DFT results

r2SCAN+rVV10, corrected for spin-orbit coupling run on CsCl-type thallium(I) chloride finished: calculated smallest valence-to-conduction band separation at the same k-point = 2.18 eV; vs lab value: smallest direct gap 3.42 eV